DFT results

Q: What does HSE give for Ni2SbAs (Pbcm)?
A: The calculated band gap is 0.00 eV.

Task: estimate the r²SCANh result for scheelite strontium tungsten oxide (based on the r2SCAN crystal structure).
Answer: calculated band gap 5.83 eV

Q: What does r²SCAN give for MgBeZn2O4 (I-42m, no. 121)?
A: The calculated band gap is 2.77 eV.

Q: What does HSE give for PtAuCl4 (P-1, no. 2)?
A: The calculated band gap is 1.43 eV.